At the r2SCAN+D4 level, GeH4 [Immm] shows a volume of the conventional unit cell (Z = 2) of 101.4 Å³.